When I-42d copper indium telluride (001) grown on Pna2$_1$ zinc chloride (010) is calculated with r²SCAN+rVV10 with HSE06 band edges, the ΔE$_v$ (film relative to the substrate) is 2.64 eV and the ΔE$_c$ (film relative to the substrate) is -2.10 eV. When P2$_1$/c tricalcium tungstate (010) grown on Fm-3m potassium fluoride (100) is calculated with r²SCAN+rVV10 with HSE06 band edges, the ΔE$_v$ (film relative to the substrate) is 2.43 eV and the ΔE$_c$ (film relative to the substrate) is -1.35 eV. When R-3m AgScO2(11-20) on Cc Ga2S3(010) is calculated with r²SCAN+rVV10 with HSE06 band edges, the ΔE$_v$ (film relative to the substrate) is -1.27 eV and the ΔE$_c$ (film relative to the substrate) is -0.72 eV. When F-43m indium arsenide (110) grown on I-42d zinc tin antimonide (110) is calculated with r²SCAN+rVV10 with HSE06 band edges (remark: not checked against measurements), the ΔE$_v$ (film relative to the substrate) is -0.59 eV and the ΔE$_c$ (film relative to the substrate) is -0.66 eV. When Pm-3m KZnF3(100) on C2/c Li3TaO4(001) is calculated with r²SCAN+rVV10 with HSE06 band edges, the ΔE$_v$ (film relative to the substrate) is -1.02 eV and the ΔE$_c$ (film relative to the substrate) is -0.803 eV. We ran r²SCAN+rVV10 with HSE06 band edges on C2/m zinc pyrovanadate (110) grown on I4/mmm lithium cyanamide (101), coincidence cell 2 and found that its ΔE$_v$ (film relative to the substrate) is -2.12 eV and its ΔE$_c$ (film relative to the substrate) is -3.58 eV. When I-42d ZnSnP2(101) on I-42d ZnGeP2(101) is calculated with r²SCAN+rVV10 with HSE06 band edges (remark: not checked against measurements), the ΔE$_v$ (film relative to the substrate) is 0.05 eV and the ΔE$_c$ (film relative to the substrate) is -0.10 eV. When I-42d copper aluminum diselenide (110) grown on P-4m2 AlGaAs$_2$ (112) [zincblende (110)], coincidence cell 3 is calculated with DFT-HSE06 (remark: not checked against measurements), the ΔE$_v$ (film relative to the substrate) is -0.39 eV and the ΔE$_c$ (film relative to the substrate) is 0.15 eV. When P-4m2 AlInP$_2$ (112) [zincblende (110)] grown on P-4m2 InGaP$_2$ (100) [zincblende (110)], coincidence cell 4 is calculated with r²SCAN+rVV10 (remark: not checked against measurements), the ΔE$_v$ (film relative to the substrate) is -0.27 eV and the ΔE$_c$ (film relative to the substrate) is 0.15 eV. When Fm-3m potassium selenide (110) grown on P-4m2 Ga$_2$AsP (112) [zincblende (110)] is calculated with r²SCAN+rVV10 with HSE06 band edges, the ΔE$_v$ (film relative to the substrate) is -1.67 eV and the ΔE$_c$ (film relative to the substrate) is -0.465 eV.